First-principles data

VO[BO₂F(OH)] in P-1, no. 2 by r2SCAN+U+rVV10 → theoretical least direct gap 2.61 eV